Crystal & Symmetry & Functional & Result \\
\hline
YbCo₂Ge₂ & I4/mmm & r²SCAN & stiffness matrix element C11 188 GPa; stiffness matrix element C12 44.0 GPa; stiffness matrix element C13 62.0 GPa; stiffness matrix element C33 187 GPa; stiffness matrix element C44 79.0 GPa; stiffness matrix element C66 88.7 GPa \\
Hf₃TiSn₂C₂ & P3m1 & r²SCAN & stiffness matrix element C11 258 GPa; stiffness matrix element C12 67.0 GPa; stiffness matrix element C13 98.5 GPa; stiffness matrix element C33 265 GPa; stiffness matrix element C44 101 GPa; stiffness matrix element C14 2.9 GPa \\
SrCa₅Pd₆ & Immm & r²SCAN & stiffness matrix element C11 87.0 GPa; stiffness matrix element C12 49.6 GPa; stiffness matrix element C13 37.8 GPa; stiffness matrix element C22 77.2 GPa; stiffness matrix element C23 48.0 GPa; stiffness matrix element C33 88.0 GPa \\
Cu₂ZnSnTe₂Se₂ & C2 & r2SCAN+rVV10 & stiffness matrix element C44 34.6 GPa; stiffness matrix element C55 22.7 GPa; stiffness matrix element C66 35.4 GPa; stiffness matrix element C15 -9.2 GPa; stiffness matrix element C25 0.3 GPa; stiffness matrix element C35 9.8 GPa \\
AgZnInTe3 & Cm & r2SCAN+rVV10 & stiffness matrix element C46 -5.0 GPa \\
ZrCuSiAs & P4/nmm & r²SCAN & stiffness matrix element C11 259 GPa; stiffness matrix element C12 78.6 GPa; stiffness matrix element C13 86.6 GPa; stiffness matrix element C33 187 GPa; stiffness matrix element C44 82.3 GPa; stiffness matrix element C66 105 GPa \\
Ca₂Al₃Sn & R3̄m & r²SCAN & stiffness matrix element C11 120 GPa; stiffness matrix element C12 29.2 GPa; stiffness matrix element C13 37.0 GPa; stiffness matrix element C33 67.2 GPa; stiffness matrix element C44 43.0 GPa; stiffness matrix element C14 0.7 GPa \\
BaSrSi₄O₄N₄ & P1 & r²SCAN & stiffness matrix element C45 12.0 GPa; stiffness matrix element C46 10.3 GPa; stiffness matrix element C56 11.0 GPa \\
Nd₅Ir₂ & C2/c & r²SCAN & stiffness matrix element C46 0.5 GPa \\
ReGe₂ & C2/m & r²SCAN & stiffness matrix element C46 17.8 GPa \\
CdSn2As2 & R-3m & r2SCAN+rVV10 & stiffness matrix element C11 108 GPa; stiffness matrix element C12 42.4 GPa; stiffness matrix element C13 37.0 GPa; stiffness matrix element C33 84.4 GPa; stiffness matrix element C44 21.1 GPa; stiffness matrix element C14 -3.6 GPa \\
TiNi₃Zn₂ & P3̄m1 & r²SCAN & stiffness matrix element C11 290 GPa; stiffness matrix element C12 132 GPa; stiffness matrix element C13 96.2 GPa; stiffness matrix element C33 327 GPa; stiffness matrix element C44 47.8 GPa; stiffness matrix element C14 42.9 GPa \\
AuIn₅S₈ & F4̄3m & r²SCAN & stiffness matrix element C11 92.6 GPa; stiffness matrix element C12 68.6 GPa; stiffness matrix element C44 33.7 GPa \\
delafossite CuAlO2 & R-3m & r²SCAN & stiffness matrix element C11 319 GPa; stiffness matrix element C12 81.3 GPa; stiffness matrix element C13 90.8 GPa; stiffness matrix element C33 598 GPa; stiffness matrix element C44 42.0 GPa; stiffness matrix element C14 2.1 GPa \\
Ta2Ir2GaSb & I-42d & r²SCAN & stiffness matrix element C11 293 GPa; stiffness matrix element C12 158 GPa; stiffness matrix element C13 158 GPa; stiffness matrix element C33 290 GPa; stiffness matrix element C44 94.6 GPa; stiffness matrix element C66 96.2 GPa \\
ScAu6Zn6 & Immm & r²SCAN & stiffness matrix element C11 136 GPa; stiffness matrix element C12 93.6 GPa; stiffness matrix element C13 79.6 GPa; stiffness matrix element C22 215 GPa; stiffness matrix element C23 95.8 GPa; stiffness matrix element C33 147 GPa \\
CrPSe3S & C2/m & r2SCAN+rVV10 & stiffness matrix element C44 5.3 GPa; stiffness matrix element C55 15.3 GPa; stiffness matrix element C66 45.8 GPa; stiffness matrix element C15 2.4 GPa; stiffness matrix element C25 5.5 GPa; stiffness matrix element C35 -2.6 GPa \\
Pt₃In₈Ga & Pm3̄m & r²SCAN & stiffness matrix element C11 127 GPa; stiffness matrix element C12 69.6 GPa; stiffness matrix element C44 34.1 GPa \\
K₄GeO₄ & P2₁/c & r²SCAN & stiffness matrix element C11 63.0 GPa; stiffness matrix element C12 27.7 GPa; stiffness matrix element C13 25.2 GPa; stiffness matrix element C22 66.0 GPa; stiffness matrix element C23 18.1 GPa; stiffness matrix element C33 61.2 GPa \\
Sr₉As₄S₁₅ & R3m & r2SCAN+rVV10 & stiffness matrix element C11 74.5 GPa; stiffness matrix element C12 27.0 GPa; stiffness matrix element C13 26.8 GPa; stiffness matrix element C33 69.3 GPa; stiffness matrix element C44 23.9 GPa; stiffness matrix element C14 -5.7 GPa \\
TaO₂ & I4₁/amd & r²SCAN & stiffness matrix element C11 723 GPa; stiffness matrix element C12 93.3 GPa; stiffness matrix element C13 48.1 GPa; stiffness matrix element C33 309 GPa; stiffness matrix element C44 46.8 GPa; stiffness matrix element C66 78.6 GPa \\
NbCr₄Ga & F4̄3m & r²SCAN & stiffness matrix element C11 334 GPa; stiffness matrix element C12 167 GPa; stiffness matrix element C44 107 GPa \\
FeTi4Te8 & C2/m & r2SCAN+rVV10 & stiffness matrix element C11 64.7 GPa; stiffness matrix element C12 32.8 GPa; stiffness matrix element C13 32.0 GPa; stiffness matrix element C22 88.9 GPa; stiffness matrix element C23 19.9 GPa; stiffness matrix element C33 92.1 GPa \\
Co₂PS₃ & P2₁ & r²SCAN & stiffness matrix element C46 -5.7 GPa \\